DFT results

formula	space group	functional	remark	result
triclinic manganese iron oxide (Mn2Fe6O11)	P1	r2SCAN	the magnetic order is undecided	magnetic moment per formula unit 0.41 μB
tetragonal thallium strontium titanium sulfide (Tl2SrTiS4)	I-42m	r²SCAN+rVV10	-	total magnetic moment 0.00 μB/formula unit
triclinic yttrium aluminum ruthenium oxide (Y16Al15RuO48)	P-1	r²SCAN0	the magnetic order is undecided	magnetic moment 1.00 μB/formula unit
orthorhombic cesium rhodium selenide (Cs2RhSe2)	Immm	r²SCAN+rVV10	-	total spin moment 1.0 μB/formula unit